CuBr(100)/AlAs(100), lattice match 2 by r²SCAN+rVV10 with dielectric-dependent hybrid r²SCAN band edges (remark: not checked against measurements) => VBM of CuBr relative to AlAs 0.19 eV, CBM of CuBr relative to AlAs 0.63 eV
HgZn2Te3 (Cm), Imm2 order by HSE06 => volume per atom 30.9 Å^3/atom
rubidium silver indium arsenide Rb2AgInAs2 (Ibam) by r²SCAN+rVV10 => me* 0.12 m₀
Y-Rh-In compound Y3Rh2In4 (P-6) by r²SCAN => ε″ (interband, 0.5 eV) 64, ε″ (interband, 0.75 eV) 40, ε″ (interband, 1 eV) 18, ε″ (interband, 1.25 eV) 20, ε″ (interband, 1.5 eV) 20, ε″ (interband, 2 eV) 21
Ir-Cu compound Ir8Cu (I4/mmm) by r²SCAN => volume per atom 14.0 Å^3/atom
yttrium manganese tin sulfide Y6MnSn2S14 (P3), at 300 K by r²SCAN => κL,a 1.1 W m-1 K-1, lattice contribution to the b-axis thermal conductivity 1.1 W m-1 K-1, lattice thermal conductivity along [001] 1.3 W m-1 K-1
RbZnH2Se2O6Cl (P2/c), point defect v(Rb) by r²SCAN with HSE06 band edges (remark: further charges may be stable) => unpaired-electron count n_unp at a net charge of 0 1, unpaired-electron count n_unp at a net charge of -1 0.00
SrY2F8 (C2/m), holes by r²SCAN + spin-orbit coupling (remark: The holes are so heavy that they may hop rather than move in bands, which the calculation assumes) => 300 K Seebeck coefficient when doped to 1e+18 carriers per cubic centimeter 744 uV/K, 300 K Seebeck coefficient when doped to 1e+19 carriers per cubic centimeter 546 uV/K, 300 K Seebeck coefficient when doped to 1e+20 carriers per cubic centimeter 350 uV/K, 300 K Seebeck coefficient when doped to 1e+21 carriers per cubic centimeter 167 uV/K
BaAgInBi2 (I-4m2) by r²SCAN+rVV10 => ρλ product along the least favorable axis 200 ×10⁻¹⁶ Ω m²
vanadium(IV) sulfide (P63/mmc), layer: kind 1 of 2 by HSE06 => calculated monolayer energy gap 0.58 eV
SnCd2Se3S (P1) by PBEsol => volume per atom 27.0 Å^3/atom
thallium copper cobalt chloride TlCuCoCl4 (I-4) by r²SCAN+U+rVV10 => hole effective mass mh* in the (001) plane 8.7 m₀, hole eff. mass (c direction) 6.9 m₀
CuRa2Si2O7 (P-421m) by r²SCAN shifted to the HSE06 gap => refractive index at 589 nm (E ⊥ c) 1.74, index of refraction along c at a wavelength of 589 nm 1.68
ThN(100) on top of FeNi(001) by r²SCAN+rVV10 => interfacial work of separation 2.94 J/m², shortest interfacial contact distance 2.74 Å, ΔΦ (ThN relative to FeNi) -1.87 eV
ordered AuAl0.5Ga0.5S2 (I-4) by r²SCAN => E_f -0.60 eV atom⁻¹
ZnLi2SiTe4 (I-42m) by optB88-vdW => minimum optical phonon frequency ω_min at the Γ point (imaginary modes negative) 51.79 cm-1